DFT results

When Ca2 O1 S1 (space group No. 123) is calculated with PBE (remark: doubtful: the cell and its end members may not have kept one structure), the ΔH_mix relative to CaS (Fm-3m) and CaO (Fm-3m) is 263.8 meV per atom.